We ran a learned potential, on a structure that the potential relaxed and DFT didn't on Ga6PtK (space group P4/mmm, #123) and found that its MLIP-relaxed volume (no DFT relaxation) is 19.82 Å³/atom, its ΔE_f with both energy and relaxation from an ML potential instead of DFT is -0.324 eV atom⁻¹ and its machine-learned force field energy above the hull of competing phases (MLFF-optimised geometry, not optimised by DFT) is 13 meV/atom.
When YNb2O6 (space group Pnma) is calculated with a learned potential, on a structure that the potential relaxed and DFT didn't, the MLIP-relaxed volume (no DFT relaxation) is 12.02 Å³/atom, the ΔE_f with both energy and relaxation from an ML potential instead of DFT is -3.195 eV atom⁻¹ and the machine-learned force field energy above the hull of competing phases (MLFF-optimised geometry, not optimised by DFT) is 57 meV/atom.
We ran a learned potential, on a structure that the potential relaxed and DFT didn't on IrO2H (space group Pmn21, #31) and found that its MLIP-relaxed volume (no DFT relaxation) is 8.35 Å³/atom, its ΔE_f with both energy and relaxation from an ML potential instead of DFT is -0.846 eV atom⁻¹ and its machine-learned force field energy above the hull of competing phases (MLFF-optimised geometry, not optimised by DFT) is 69 meV/atom.
We ran a learned potential, on a structure that the potential relaxed and DFT didn't on BaSiP2O8 (space group C2/m) and found that its MLIP-relaxed volume (no DFT relaxation) is 12.25 Å³/atom, its ΔE_f with both energy and relaxation from an ML potential instead of DFT is -2.982 eV atom⁻¹ and its machine-learned force field energy above the hull of competing phases (MLFF-optimised geometry, not optimised by DFT) is -26 meV/atom.